Computed values

hybrid DFT (HSE06) run on Hf0.257Zr0.743S2 (space group P-3m1), random alloy finished: band gap from the valence band maximum to the conduction band edge at M = 1.85 eV, separation between the VBM and the conduction-band edge close to wave vector (0, 0.29, 0.26) = 2.05 eV
hybrid DFT (HSE06) run on Ge0.891Si0.109 (space group No. 227), disordered solid solution finished: separation between the VBM and the conduction-band edge close to wave vector (0.86, 0, 0) = 1.06 eV
hybrid DFT (HSE06) run on As2S2.833O0.167 (space group No. 14), disordered solid solution finished: band gap to the lowest conduction state at the zone centre (Γ) = 2.85 eV, separation between the VBM and the conduction-band edge close to wave vector (0.03, 0, 0.38) = 2.91 eV
hybrid DFT (HSE06) run on ZnSnAs0.208Sb1.792 (space group No. 122), disordered solid solution finished: energy gap to the conduction band edge at the zone-boundary point k = (0.5, 0.5, 0) = 0.76 eV